Simulation summary

Within HSE06 + spin-orbit coupling, hole-type charge carriers in orthorhombic Cs2S (Pnma) is found to have a Seebeck coefficient (1e+18 cm⁻³ doping, 600 K) of 756 uV/K, a Seebeck coefficient (1e+19 cm⁻³ doping, 600 K) of 558 uV/K, a Seebeck coefficient (1e+20 cm⁻³ doping, 600 K) of 360 uV/K and a Seebeck coefficient (1e+21 cm⁻³ doping, 600 K) of 171 uV/K.

Within r2SCAN + spin-orbit coupling, conduction electrons in monoclinic MgNa4Si2Se6 (C2) is found to have a Seebeck coefficient (1e+18 cm⁻³ doping, 600 K) of -659 uV/K, a Seebeck coefficient (1e+19 cm⁻³ doping, 600 K) of -461 uV/K, a Seebeck coefficient (1e+20 cm⁻³ doping, 600 K) of -270 uV/K and a Seebeck coefficient (1e+21 cm⁻³ doping, 600 K) of -104 uV/K.

Conduction electrons in β′-As2Te3 was studied in HSE06, where its Seebeck coefficient (1e+18 cm⁻³ doping, 600 K) equals -529 uV/K, its Seebeck coefficient (1e+19 cm⁻³ doping, 600 K) equals -349 uV/K, its Seebeck coefficient (1e+20 cm⁻³ doping, 600 K) equals -188 uV/K and its Seebeck coefficient (1e+21 cm⁻³ doping, 600 K) equals -68 uV/K.

Conduction electrons in trigonal WTl2O4 (P-3m1) was studied in HSE06 + spin-orbit coupling, where its Seebeck coefficient (1e+18 cm⁻³ doping, 600 K) equals -713 uV/K, its Seebeck coefficient (1e+19 cm⁻³ doping, 600 K) equals -514 uV/K, its Seebeck coefficient (1e+20 cm⁻³ doping, 600 K) equals -316 uV/K and its Seebeck coefficient (1e+21 cm⁻³ doping, 600 K) equals -121 uV/K.

Holes in Ca2ZnSbN (P4/mmm) was studied in HSE06 + spin-orbit coupling, where its Seebeck coefficient (1e+18 cm⁻³ doping, 600 K) equals 25 uV/K, its Seebeck coefficient (1e+19 cm⁻³ doping, 600 K) equals 25 uV/K, its Seebeck coefficient (1e+20 cm⁻³ doping, 600 K) equals 29 uV/K and its Seebeck coefficient (1e+21 cm⁻³ doping, 600 K) equals 31 uV/K.

Hole-type charge carriers in tetragonal ordered AlSb0.5P0.5 (I-42d) was studied in r2SCAN + spin-orbit coupling, where its Seebeck coefficient (1e+18 cm⁻³ doping, 600 K) equals 619 uV/K, its Seebeck coefficient (1e+19 cm⁻³ doping, 600 K) equals 424 uV/K, its Seebeck coefficient (1e+20 cm⁻³ doping, 600 K) equals 244 uV/K and its Seebeck coefficient (1e+21 cm⁻³ doping, 600 K) equals 105 uV/K.

Hole-type charge carriers in triclinic SnTi4O10 (P-1) was studied in HSE06 + spin-orbit coupling, where its Seebeck coefficient (1e+18 cm⁻³ doping, 600 K) equals 658 uV/K, its Seebeck coefficient (1e+19 cm⁻³ doping, 600 K) equals 460 uV/K, its Seebeck coefficient (1e+20 cm⁻³ doping, 600 K) equals 265 uV/K and its Seebeck coefficient (1e+21 cm⁻³ doping, 600 K) equals 103 uV/K.

Hole-type charge carriers in monoclinic Rb6Si2O7 (P2_1/c) was studied in HSE06 + spin-orbit coupling, where its Seebeck coefficient (1e+18 cm⁻³ doping, 600 K) equals 739 uV/K, its Seebeck coefficient (1e+19 cm⁻³ doping, 600 K) equals 541 uV/K, its Seebeck coefficient (1e+20 cm⁻³ doping, 600 K) equals 343 uV/K and its Seebeck coefficient (1e+21 cm⁻³ doping, 600 K) equals 146 uV/K.

Within r2SCAN + spin-orbit coupling, hole-type charge carriers in monoclinic NaZnSO4F (C2/c) is found to have a Seebeck coefficient (1e+18 cm⁻³ doping, 600 K) of 820 uV/K, a Seebeck coefficient (1e+19 cm⁻³ doping, 600 K) of 621 uV/K, a Seebeck coefficient (1e+20 cm⁻³ doping, 600 K) of 423 uV/K and a Seebeck coefficient (1e+21 cm⁻³ doping, 600 K) of 224 uV/K.

Hole-type charge carriers in tetragonal Ca2Ba2P2S (I4/mmm) was studied in r2SCAN + spin-orbit coupling (remark: The undoped crystal's own electrons and holes change the coefficient by 10 μV/K or more up to 10¹⁹ per cm³ at 900 K, and the second set's often at heavier doping and lower temperature too. Those values hang on the gap, and on giving electrons and holes the same relaxation time. r2SCAN usually makes a gap too narrow. HSE06 gives these bands a gap of 1.13 eV), where its Seebeck coefficient (1e+18 cm⁻³ doping, 600 K) equals 636 uV/K, its Seebeck coefficient (1e+19 cm⁻³ doping, 600 K) equals 444 uV/K, its Seebeck coefficient (1e+20 cm⁻³ doping, 600 K) equals 250 uV/K and its Seebeck coefficient (1e+21 cm⁻³ doping, 600 K) equals 93 uV/K.

Electrons in IrAsP (P21/c) was studied in HSE06 + spin-orbit coupling, where its Seebeck coefficient (1e+18 cm⁻³ doping, 600 K) equals -622 uV/K, its Seebeck coefficient (1e+19 cm⁻³ doping, 600 K) equals -425 uV/K, its Seebeck coefficient (1e+20 cm⁻³ doping, 600 K) equals -238 uV/K and its Seebeck coefficient (1e+21 cm⁻³ doping, 600 K) equals -117 uV/K.

Hole-type charge carriers in orthorhombic HfTe5 (Cmcm) was studied in r2SCAN + spin-orbit coupling (remark: The undoped crystal's own electrons and holes change the coefficient by 10 μV/K or more up to 10¹⁹ per cm³ at 300 K, up to 10²⁰ at 600 K and up to 10²⁰ at 900 K, and the second set's often at heavier doping and lower temperature too. Those values, of which some even have their sign reversed, hang on the gap, and on giving electrons and holes the same relaxation time. r2SCAN can close a real gap. HSE06 gives these bands a gap of 0.06 eV), where its Seebeck coefficient (1e+18 cm⁻³ doping, 600 K) equals -73 uV/K, its Seebeck coefficient (1e+19 cm⁻³ doping, 600 K) equals -44 uV/K and its Seebeck coefficient (1e+20 cm⁻³ doping, 600 K) equals 95 uV/K.